Calculated properties

BSE on r2SCAN run on Pr3SbO3 (C2/m) finished: X-ray linear dichroism (XLD) at the oxygen K edge = 2.55 Mb, BSE depth of the lowest-energy O K-edge XAS peak below the CBM = 0.5 eV